Calculated properties

PF5 in P63/mmc, at 1.5 GPa | HSE06+D3 | frequency of the lowest Γ-point optical mode (negative values denote imaginary frequencies) 42.77 cm-1
Fe3Ir4Ga in P4/mmm | HSE | frequency of the lowest Γ-point optical mode (negative values denote imaginary frequencies) -88.41 cm-1
Sr3PBr3 in Pm-3m | PBEsol+D3(BJ)-ATM | frequency of the lowest Γ-point optical mode (negative values denote imaginary frequencies) 20.96 cm-1 | optical birefringence (extraordinary minus ordinary) 0.000
Hf2MoIn in P4/mmm, at 2 GPa | WC | frequency of the lowest Γ-point optical mode (negative values denote imaginary frequencies) 92.30 cm-1
8H-ZnS in P63mc, +1.6% (11-20) biaxial strain | GGA-PBEsol | frequency of the lowest Γ-point optical mode (negative values denote imaginary frequencies) 33.00 cm-1 | average high-frequency dielectric constant 6.097 | n_avg (long-wavelength limit, mean over directions) 2.469; vs expt.: unstrained ZnS (phase not stated): refractive index 2.37 (bulk value); unstrained ZnS (zincblende, F-43m): electronic permittivity 5.14
Na2InNbO4 in I-42m | HSE (remark: doubtful: it relaxed to a cell whose proportions differ from the given one's by over 8%) | frequency of the lowest Γ-point optical mode (negative values denote imaginary frequencies) -110.4 cm-1
Mg2Hg2Se3Te in P3m1, -1% (0001) biaxial strain | SevenNet-l3i5+D3(BJ) (machine-learned potential) | frequency of the lowest Γ-point optical mode (negative values denote imaginary frequencies) 16.90 cm-1
Cu2TiAs2 in P-3m1, on the lattice of Cu2HfAs2 | MACE-MPA-0 (machine-learned potential) | frequency of the lowest Γ-point optical mode (negative values denote imaginary frequencies) 66.95 cm-1